First-principles data

Nb<sub>3</sub>TaS<sub>5</sub>Te<sub>3</sub> (space group P3m1) | rev-vdW-DF2 | unit cell volume (12 atoms): 262.9 Å³